DFT results

## LuB (R$\bar{3}$m)
r²SCAN+rVV10 results
unit-cell volume (hexagonal axes): 184.0 Å³
number of atoms in the cell: 12

## L12 Pd$_3$Fe
revPBE results
volume of the conventional unit cell (Z = 1): 60.02 Å³